Q: What does r2SCAN meta-GGA give for thiospinel CuFeRh₄S₈?
A: The electrons per atom (filled shells, S 3p) is 4.5 and the band centre from the valence band top (filled shells, S 3p) is -3.90 eV.